Simulation summary

Within r2SCAN+rVV10, amorphous As11Se58Si23Te8 (remark: a learned potential made the glass; its conductivities tend to be high) is found to have a κ_min (Cahill-Pohl, 300 K) of 0.23 W/(m K), a high-temperature amorphous limit of thermal conductivity (Cahill–Pohl) of 0.23 W/(m K), a longitudinal wave velocity of 2.01 km s⁻¹ and a v_T of 1.10 km s⁻¹.
Dy2BiO2 in I4/mmm was studied in DFT-r2SCAN (remark: metallic, and in good metals electrons carry most of the heat), where its Pugh's ratio B/G equals 2.09, its longitudinal speed of sound equals 3.70 km s⁻¹, its transverse elastic wave velocity v_t equals 2.00 km s⁻¹, its Debye sound velocity v_D equals 2.23 km s⁻¹, its Debye temperature equals 244 K and its amorphous limit of the lattice thermal conductivity equals 0.58 W/(m K).
Sulfur-site nitrogen in Zn3P2S8 in P-4n2 (8i site at (0.02, 0.75, 0.86)) was studied in r2SCAN with HSE06 band edges (remark: further charges may be stable), where its no. of unpaired electrons for defect charge 0 equals 1 and its no. of unpaired electrons for defect charge -1 equals 0.00.
TiS2 in R-3m was studied in r2SCAN+rVV10 (remark: has imaginary modes; may be too low, without LO-TO splitting), where its ω_max equals 401 cm⁻¹.